Calculated properties

Crystal	Space group	System	Theory	Remark	Result
Mo1 Ta3 W1 (010) surface	C2/m	film 9.1 angstroms in thickness	vdW-DF2	-	work function 4.89 eV
Al6 Cu1 La1	P4/mmm	-	DFT-r2SCAN	-	atomic volume 19.2 A^3/atom
VMoO5 (vanadyl molybdate)	P4/n	300 K	r²SCAN+U+rVV10	-	cubic anharmonic force as a percentage of the harmonic force at classical thermal displacements 14; percent 4-phonon contribution to τ⁻¹ of heat-carrying phonons 8; wave-like tunneling share of κL in percent 6
Ag2 In1 Mg2	C2/c	-	DFT-r2SCAN	-	closest Ag–Ag contact distance 2.84 Å; nearest-neighbour Ag–In distance 2.90 Å; nearest-neighbour Mg–Ag distance 2.92 Å
Li3BS3 (lithium orthothioborate)	Pnma	Cl_S, Wyckoff position 8d at (0.08, 0.59, 0.24)	r²SCAN with HSE06 band edges	-	transition level ε(0/+) measured from the VBM 2.90 eV; donor ionization energy (0/+) 1.23 eV; acceptor ionization energy (−/0) 3.27 eV; transition level ε(−/0) measured down from the CBM 0.87 eV
Fe1 Rh3 Zr8	C222	-	DFT-r2SCAN	-	modulus of rigidity 14.0 GPa; modulus of elasticity 40.5 GPa; Poisson ratio 0.44; crystallographic density Dx 7.69 g/cm³; hydrostatic bulk modulus 120 GPa; universal elastic anisotropy index 1.0
Ce1 In4 Pt1	Cmcm	-	DFT-r2SCAN	-	nearest-neighbour Pt–In distance 2.66 Å; closest In–In contact distance 2.99 Å; nearest-neighbour Ce–In distance 3.19 Å
Br6 Eu1 Sn2	R-3m	-	r²SCAN+rVV10	-	Bader volume averaged over Eu sites 20.8 Å3; Bader volume averaged over Sn sites 24.1 Å3; Bader volume averaged over Br sites 39.4 Å3
Mn2 Rh9 Ru1	P4/mmm	-	DFT-r2SCAN	-	atomic volume 13.7 A^3/atom
Cs2RbNbBr8	P2/m	-	r²SCAN+rVV10	-	hole mass 8° off the ab-plane normal 1.9 m₀; mh at 8° to [100] 9.3 m₀
film of LiZn(111) on BaMg2As2(0001)	-	-	r²SCAN+rVV10	this method failed a lab check: work of separation	W_sep 1.26 J/m^2
S2I2O11 (iodyl disulfate)	P21/c	V_O, 4e site (0.08, 0.67, 0.68)	DFT-HSE06	further charges may be stable	transition level ε(0/2+) measured from the VBM 1.45 eV; transition level ε(0/2+) measured down from the CBM 2.88 eV
amorphous Si3N4	-	Pd on Si's site, mean over sites	DFT-HSE06	this method failed its lab check in oxides; a learned potential made the glass; the carrier often lies away from the defect	transition level ε(0/+) measured from the VBM 0.47 eV; donor ionization energy (0/+) 3.74 eV
Sr6Cr2RuO12	C2/m	(001) surface, ending in 3 O over 3 Sr	DFT-r2SCAN	-	site-projected magnetic moment of the outermost Cr atoms 1.88 Bohr magnetons; site-projected magnetic moment of the outermost Ru atoms 1.36 Bohr magnetons
CaGa2O4 (calcium gallate)	P21/c	V_Ca, 4e site (-0.0, 0.21, 0.13)	r²SCAN with HSE06 band edges	-	free-to-bound emission linewidth at 300 K (electron capture in charge state -1) 0.75 eV
Cu3 Hf1 Ti1	P4/nmm	-	DFT-r2SCAN	-	stiffness coefficient c11 188 GPa; stiffness coefficient c12 129 GPa; stiffness coefficient c13 116 GPa; stiffness coefficient c33 225 GPa; stiffness coefficient c44 74.5 GPa; stiffness coefficient c66 118 GPa